Computed values

Crystal, Space group, Method, Remark, Result
Sr2Pd2Bi, "Immm, #71", r²SCAN+rVV10, -, elastic constant (C11) 105 GPa; elastic constant (C12) 72.0 GPa; elastic constant (C13) 33.3 GPa; elastic constant (C22) 77.5 GPa; elastic constant (C23) 32.4 GPa; elastic constant (C33) 96.1 GPa
lanthanum diphosphide, "Cc, #9", r²SCAN, -, elastic constant (C46) 2.6 GPa
Bi10Mo3O24, C2, r²SCAN, -, elastic constant (C46) 3.0 GPa
Ca2IrPt3Si4, P-4m2, r²SCAN, -, elastic constant (C11) 229 GPa; elastic constant (C12) 103 GPa; elastic constant (C13) 115 GPa; elastic constant (C33) 238 GPa; elastic constant (C44) 70.9 GPa; elastic constant (C66) 76.8 GPa
CaGa2I8, C2/m, r²SCAN+rVV10, elastically unstable, elastic constant (C46) -2.9 GPa
CaYCuS3, "Pnma, #62", r²SCAN, -, elastic constant (C11) 124 GPa; elastic constant (C12) 26.7 GPa; elastic constant (C13) 39.8 GPa; elastic constant (C22) 150 GPa; elastic constant (C23) 37.2 GPa; elastic constant (C33) 94.4 GPa
YZrCu2, "P4/mmm, #123", r²SCAN, -, elastic constant (C11) 135 GPa; elastic constant (C12) 82.6 GPa; elastic constant (C13) 63.9 GPa; elastic constant (C33) 159 GPa; elastic constant (C44) 33.4 GPa; elastic constant (C66) 48.2 GPa
NiCoCrO4, "P4122, #91", r²SCAN+U, -, elastic constant (C11) 307 GPa; elastic constant (C12) 129 GPa; elastic constant (C13) 178 GPa; elastic constant (C33) 265 GPa; elastic constant (C44) 90.1 GPa; elastic constant (C66) 19.0 GPa
Ti5CuGa4, "P4/mmm, #123", r²SCAN, -, elastic constant (C11) 220 GPa; elastic constant (C12) 66.8 GPa; elastic constant (C13) 97.1 GPa; elastic constant (C33) 195 GPa; elastic constant (C44) 112 GPa; elastic constant (C66) 55.8 GPa
La3CuSnSe7, P63, r²SCAN+rVV10, -, elastic constant (C11) 97.3 GPa; elastic constant (C12) 31.8 GPa; elastic constant (C13) 42.2 GPa; elastic constant (C33) 69.8 GPa; elastic constant (C44) 29.2 GPa
Ba3LaYS6, R-3c, r²SCAN+rVV10, -, elastic constant (C11) 82.5 GPa; elastic constant (C12) 32.6 GPa; elastic constant (C13) 27.7 GPa; elastic constant (C33) 117 GPa; elastic constant (C44) 31.2 GPa; elastic constant (C14) 3.8 GPa
Cd2BeO3, "Cmc21, #36", r²SCAN, -, elastic constant (C11) 203 GPa; elastic constant (C12) 112 GPa; elastic constant (C13) 102 GPa; elastic constant (C22) 200 GPa; elastic constant (C23) 117 GPa; elastic constant (C33) 181 GPa
Fe2B2O5, P-1, r²SCAN+U, -, elastic constant (C24) 4.2 GPa; elastic constant (C25) 7.8 GPa; elastic constant (C26) -39.3 GPa; elastic constant (C34) 10.7 GPa; elastic constant (C35) 29.4 GPa; elastic constant (C36) -1.5 GPa
Sr2SnS4, "Cmmm, #65", r²SCAN+rVV10, -, elastic constant (C11) 67.6 GPa; elastic constant (C12) 25.5 GPa; elastic constant (C13) 28.7 GPa; elastic constant (C22) 89.5 GPa; elastic constant (C23) 21.1 GPa; elastic constant (C33) 92.6 GPa
Zr2Te, "Pnma, #62", r²SCAN, -, elastic constant (C11) 174 GPa; elastic constant (C12) 84.8 GPa; elastic constant (C13) 73.6 GPa; elastic constant (C22) 151 GPa; elastic constant (C23) 88.6 GPa; elastic constant (C33) 178 GPa
Sr3LaNb3O12, "R3, #146", r²SCAN, -, elastic constant (C11) 254 GPa; elastic constant (C12) 109 GPa; elastic constant (C13) 74.1 GPa; elastic constant (C33) 170 GPa; elastic constant (C44) 58.3 GPa; elastic constant (C14) 18.5 GPa